Calculated properties

Within r2SCAN with HSE06 band edges, selenium at the phosphorus position (Se_P) in BaSi2P2 (P42mc, #105) (in the growth environment that most promotes this defect) is found to have a formation energy with Fermi level at valence band top (charge +1) of 0.68 eV, a formation energy with Fermi level at valence band top (charge 0) of 1.98 eV and a formation energy with Fermi level at valence band top (charge -1) of 3.59 eV. Within r2SCAN, Ru2GaAl (P4/mmm, #123) is found to have a volume of 13.4 Å³ per atom. Within r2SCAN, Fe2B3 (Cmcm, #63) is found to have a density of 6.144 g/cm³, a mean distance to the nearest neighbour of 1.908 Å, a lattice constant a of 2.959 Å, a lattice constant b of 17.82 Å, a lattice constant c of 2.955 Å and a mean distance from the Fe site to its first shell of neighbours of 2.225 Å. Within r2SCAN, SrCa3Ti4O12 (Pm, #6) is found to have an energy above hull of 11 meV/atom, a cohesive energy of 6.48 eV/atom and a density of 4.32 g/cm³.